{"compound": "MoNbS4", "system": "sheet, on the lattice of MoVS4", "method": "DFT (PBE)", "electronic density of states near the Fermi level (within about 0.2 eV) [states/eV per atom]": 0.610}
{"compound": "NbSiC", "space_group": "P4/nmm", "method": "LAK", "electronic density of states near the Fermi level (within about 0.2 eV) [states/eV per atom]": 0.438}
{"compound": "HfWRuC", "space_group": "P-6m2", "system": "on the lattice of HfWAlC", "method": "DFT (PBE)", "electronic density of states near the Fermi level (within about 0.2 eV) [states/eV per atom]": 0.522}
{"compound": "WVSi4", "space_group": "P4/mmm", "method": "DFT (PBEsol)", "electronic density of states near the Fermi level (within about 0.2 eV) [states/eV per atom]": 0.312, "G_Hill [GPa]": 175.6, "VRH Young's modulus [GPa]": 411.4, "elastic stiffness coefficient c11 [GPa]": 346.7, "elastic stiffness coefficient c12 [GPa]": 155.6, "elastic stiffness coefficient c13 [GPa]": 96.82}
{"compound": "LaAuGa", "space_group": "P63/mmc", "method": "vdW-DF-C09", "electronic density of states near the Fermi level (within about 0.2 eV) [states/eV per atom]": 0.726}
{"compound": "Au", "space_group": "Fm-3m", "system": "at 12 GPa", "method": "vdW-DF-cx", "electronic density of states near the Fermi level (within about 0.2 eV) [states/eV per atom]": 0.265, "Fermi velocity averaged over the Fermi surface [10⁵ m/s]": 14.14}
{"compound": "LaRu2As2", "space_group": "I4/mmm", "system": "(100) face, 4.2 Å film", "method": "DFT (PBEsol)", "electronic density of states near the Fermi level (within about 0.2 eV) [states/eV per atom]": 0.933}
{"compound": "Pt2Si3C3Sn2", "space_group": "P3m1", "system": "+2.4% biaxial strain in the (11-20) plane", "method": "rVV10", "electronic density of states near the Fermi level (within about 0.2 eV) [states/eV per atom]": 0.304, "strain-induced change in total energy [meV atom⁻¹]": 13.60, "average in-plane stress (σ_xx + σ_yy)/2 (tensile > 0) [GPa]": 5.753}